DFT results

PBEsol gives orthorhombic ZnCd3Se3Te (Pmm2) a unit cell volume of 225.0 Å³ and a number of atoms in the cell of 8.

r2SCAN gives tetragonal PdLaAsO (P4/nmm) a cell volume (8 atoms) of 149.8 Å³.

HSE06 gives AlGaSe3 (Cc) a unit cell volume (Z = 4) of 564.3 Å³.

HSE06 predicts that orthorhombic Ag2RuW (Cmcm) has a unit cell volume (16 atoms) of 252.5 Å³.

MACE-MPA-0 (machine-learned potential) predicts that tetragonal Hf3PbCa2O9 (P4/mmm) has a conventional cell volume of 209.8 Å³ and a number of atoms in the cell of 15.

r2SCAN predicts that tetragonal Ru2LaAs2 (P4/nmm) has a conventional cell volume of 184.4 Å³, a number of formula units Z of 2 and a volume per atom of 18.44 Å³.

optB86b-vdW gives trigonal SnInPdMg (P3m1) a volume of the unit cell of 91.89 Å³, a number of formula units Z of 1 and a volume per atom of 22.97 Å³.

PBE predicts that CdMgSTe (R3m) has a cell volume V (hexagonal axes) of 354.1 Å³ and a number of atoms in the cell of 12.

r2SCAN gives rhombohedral Be15Ni2Zr2 (R-3m) a unit-cell volume (hexagonal axes, 57 atoms) of 550.6 Å³ and a volume per atom of 9.660 Å³.

PET-OMAD-S (machine-learned potential) predicts that hexagonal diamond Si (P63/mmc) has a cell volume V of 80.12 Å³ and a number of atoms in the cell of 4.

HSE06+D3 predicts that Hg4CdS5 (R3m) has a cell volume (hexagonal axes) of 745.2 Å³, a number of formula units Z of 3 and a volume per atom of 24.84 Å³.

PBEsol gives orthorhombic BiNbAg4Na2Te8 (Amm2) a cell volume (Z = 2) of 1081 Å³.

HSE06 gives monoclinic LaSbS4 (Pc) a unit cell volume of 275.2 Å³ and a number of formula units Z of 2.

AIREBO (force field) predicts that C (Fd-3m) has a cell volume (8 atoms) of 44.99 Å³.

r2SCAN gives orthorhombic SnCu2Y2 (Immm) a volume of the conventional unit cell (10 atoms) of 210.7 Å³ and a volume per atom of 21.07 Å³.

r2SCAN gives monoclinic OsUNaO6 (P21) a unit cell volume of 243.0 Å³, a number of formula units Z of 2 and a volume per atom of 13.50 Å³.

PBEsol gives hexagonal W2TiCN2 (P-6m2) a unit cell volume of 59.51 Å³, a number of atoms in the cell of 6 and a volume per atom of 9.919 Å³.

HSE06 gives orthorhombic HfAu2Rb2S4 (C222) a volume of the unit cell of 492.7 Å³, a number of formula units Z of 2 and a volume per atom of 27.37 Å³.

r2SCAN+rVV10 predicts that orthorhombic Au2Se3O10 (Cmc21) has a unit cell volume (60 atoms) of 871.2 Å³.

HSE06 predicts that orthorhombic HgCdSTe (Pmm2) has a unit cell volume of 121.2 Å³ and a number of atoms in the cell of 4.

PBE gives HfZrW4 (F-43m) a cell volume V of 445.5 Å³ and a number of formula units Z of 4.

r2SCAN gives triclinic AgH2As3O9 (P-1) a cell volume V of 356.7 Å³ and a number of atoms in the cell of 30.

rVV10 predicts that C4Cl3CoO4Sn (R3) has a conventional cell volume (hexagonal axes, 39 atoms) of 769.0 Å³.

PBEsol gives rhombohedral Ga2InBP4 (R3m) a unit-cell volume (hexagonal axes) of 459.5 Å³ and a number of formula units Z of 3.